| compound | space group | case | method | result |
|---|---|---|---|---|
| La3YO6 | R-3 | (14-50) surface, ending in O over LaO, from the bulk band edges | DFT (r2SCAN) | surface electron affinity (EA) 0.2 eV |
| SrSn(PO4)2 | C2/c | (20-1) surface, ending in half a plane of Sr over O, from the bulk band edges | DFT (r2SCAN) | surface electron affinity (EA) 3.2 eV |
| CuTiF6 | P-1 | (001) surface, ending in half a plane of Cu over 3 F, from the bulk band edges | DFT (r2SCAN) | surface electron affinity (EA) 7.2 eV |
| TiSnPt2Se8 | Cm, #8 | freestanding sheet, 2-layer | DFT (r2SCAN) | surface electron affinity (EA) 4.9 eV |
| Cu3VTe3Se | R3m | (11-20) surface, ending in half a plane of Cu2Te2 over CuVTeSe, from the bulk band edges | DFT (r2SCAN) | surface electron affinity (EA) 3.8 eV |
| CrN | Immm | (101) surface, ending in N over Cr, from the bulk band edges | DFT (r2SCAN) | surface electron affinity (EA) 5.5 eV |
| TiSiO4 | - | (010)-oriented film, ca. 9 Å thick, in the ordered crystal's own setting | hybrid DFT (HSE06) | electron affinity (EA) 5.0 eV |
| SrAgBiSe3(10-1) slab | P2_1/m, #11 | Sr termination above Se, from the bulk band edges | r2SCAN+rVV10 | surface electron affinity (EA) 2.4 eV |
| TiGeO4 | C2/m | (110) surface, 10.5 Å film | DFT (PBEsol) | surface electron affinity (EA) 4.8 eV |
| CsSO3F | P21/c | (100) surface, ending in O over O and CsS, from the bulk band edges | DFT (r2SCAN) | surface electron affinity (EA) 1.1 eV |
| KScSeTe(11-20) slab | R3m, #160 | film thickness 8.2 Å | HLE17 | surface electron affinity (EA) 3.8 eV |
| Hf2TiS6 | - | sheet | r2SCAN+D3(BJ) | electron affinity (EA) 5.5 eV |
| Cu2Mg(PO4)2(100) slab | P1, #1 | a half layer of Cu termination above O, O and Mg, from the bulk band edges | DFT (r2SCAN) | surface electron affinity (EA) 5.4 eV |
| PbCl2-type EuCl2(011) slab | - | Cl termination above Cl and Eu, from the bulk band edges | r2SCAN+rVV10 | surface electron affinity (EA) 2.6 eV |
| Ca5MnO6(201) slab | C2/m, #12 | a half layer of Mn termination above O, from the bulk band edges | hybrid DFT (HSE06) | surface electron affinity (EA) -0.2 eV |
| C40 CrSi2(0001) slab | - | CrSi2 termination above CrSi2, from the bulk band edges | DFT (r2SCAN) | surface electron affinity (EA) 3.5 eV |